First-principles data

Crystal; Space group; Theory; Unit cell volume (52 atoms) [Å³]
trigonal Al3Ga11Zn6Ge6N26; P3; DFT (r2SCAN); 587.1